Computed values

Q: What does r2SCAN give for Au<sub>4</sub>HfCa (P4/mmm, No. 123)?
A: The PDOS(E<sub>F</sub>) of calcium 3d orbitals per eV per atom of Ca is 0.29, the PDOS(E<sub>F</sub>) of hafnium 5d orbitals per eV per atom of Hf is 0.83 and the PDOS(E<sub>F</sub>) of gold 5d orbitals per eV per atom of Au is 0.041.

Task: estimate the r2SCAN result for Bi<sub>4</sub>AgPd<sub>15</sub> (P4/mmm, No. 123).
Answer: PDOS(E<sub>F</sub>) of palladium 4d orbitals per eV per atom of Pd 0.24, PDOS(E<sub>F</sub>) of silver 4d orbitals per eV per atom of Ag 0.048, PDOS(E<sub>F</sub>) of bismuth 6s orbitals per eV per atom of Bi 0.028 and PDOS(E<sub>F</sub>) of bismuth 6p orbitals per eV per atom of Bi 0.39

Task: estimate the r2SCAN result for V12AlGe3 (Pmmm).
Answer: PDOS(E<sub>F</sub>) of vanadium 3d orbitals per eV per atom of V 1.38, PDOS(E<sub>F</sub>) of aluminum 3p orbitals per eV per atom of Al 0.33, PDOS(E<sub>F</sub>) of germanium 4s orbitals per eV per atom of Ge 0.017 and PDOS(E<sub>F</sub>) of germanium 4p orbitals per eV per atom of Ge 0.17

Task: estimate the r2SCAN result for Y4Ag3Ga (R-3m).
Answer: PDOS(E<sub>F</sub>) of yttrium 4d orbitals per eV per atom of Y 0.89, PDOS(E<sub>F</sub>) of silver 4d orbitals per eV per atom of Ag 0.064, PDOS(E<sub>F</sub>) of gallium 4s orbitals per eV per atom of Ga 0.020 and PDOS(E<sub>F</sub>) of gallium 4p orbitals per eV per atom of Ga 0.54